Simulation summary

* MgSrTe₂ (space group R3̄m): r²SCAN+rVV10 principal component of the electric field gradient at the strontium site -0.75 ×10²¹ V/m², Sr quadrupolar asymmetry parameter ηQ 0.00, Sr NQCC (absolute value) 5.51 MHz, highest nuclear quadrupole resonance frequency of strontium 0.918 MHz, principal component of the electric field gradient at the magnesium site 0.178 ×10²¹ V/m², Mg quadrupolar asymmetry parameter ηQ 0.00
* CuInMgPt (space group F4̄3m): DFT (r2SCAN) minimum Mg–Cu interatomic distance 2.76 Å, minimum Mg–Pt interatomic distance 2.76 Å, minimum Pt–In interatomic distance 2.76 Å
* 2H-CuGaO2 (space group P63/mmc), at 300 K: DFT (r2SCAN) lattice thermal conductivity 32 W m-1 K-1, isotopically pure lattice thermal conductivity 32 W m-1 K-1, polycrystalline lattice thermal conductivity (100 nm grain size) 14 W m-1 K-1, lattice thermal diffusivity αL 11 mm²/s, constant-volume volumetric heat capacity ρc_v 2.93 MJ/(m³ K), heat-capacity-weighted phonon–phonon linewidth in per cent of frequency 1.6
* Br₆CrKMg (space group P3̄1c): r²SCAN + spin-orbit coupling mL(Cr) with spins along the c direction 0.013 Bohr magnetons, mL(Br) with spins along the c direction 0.002 Bohr magnetons, m_orb(Cr) for M ∥ [1 1̄ 0] 0.012 Bohr magnetons, m_orb(Br) for M ∥ [1 1̄ 0] 0.002 Bohr magnetons
* FeCo2B (space group Pnma), (122) surface: DFT (r2SCAN) work function Φ 4.68 eV
* Nb₂Pd (space group Fmmm), (100) surface plane, 7.2 Å film: vdW-DF2 (remark: doubtful: it includes the strain energy of another functional's geometry) surface energy σ 1.86 J/m^2
* LaN₄NbZn₂ (space group P3₁21): hybrid DFT (HSE06) calculated energy band gap 2.93 eV
* sodalite-type Al₃BrGe₃Li₄O₁₂: DFT (r2SCAN) valence-band separation Ev1 − Ev2 0.00 eV
* S₃Se₂Sr₆Te (space group C2/m): r²SCAN+rVV10 K0 48 GPa
* SrNi(CN)₄·5H₂O (space group C2/m), (112̄) surface plane, terminated by SrN₂H₂ over C₂N₂H₃O₂: r²SCAN+rVV10 average surface stress (fxx + fyy)/2 (positive in tension) 0.4 N/m
* AsPd₂Se (space group P2₁/c), neutral missing As atom, 32-atom cell: optB88-vdW density of states within about 0.4 eV of the Fermi energy 0.478 states/eV per atom
* CdZn3O4 (space group Pmn21): DFT (r2SCAN) √⟨u²⟩ per Cartesian component for Cd at 0 K 0.041 Å, √⟨u²⟩ per Cartesian component for Zn at 0 K 0.043 Å, √⟨u²⟩ per Cartesian component for O at 0 K 0.055 Å
* Al₂Au₄Sr (space group I4/mmm): DFT (r2SCAN) real part of the dielectric constant at a wavelength of 633 nm -12, ε″(633 nm) 21
* CsLiF2 (space group C2/c), electrons: r²SCAN + spin-orbit coupling thermopower S with 1e+18 carriers/cm³ at 900 K -550 μV K⁻¹, thermopower S with 1e+19 carriers/cm³ at 900 K -354 μV K⁻¹, thermopower S with 1e+20 carriers/cm³ at 900 K -170 μV K⁻¹
* HPRb (space group P1): r²SCAN+rVV10 minimum P–H interatomic distance 1.44 Å, minimum Rb–H interatomic distance 2.74 Å
* Eu2SiN3 (space group Cmce), (001) surface, ending in N over Eu: DFT (r2SCAN) sphere-integrated magnetisation of the outermost europium atoms 6.39 Bohr magnetons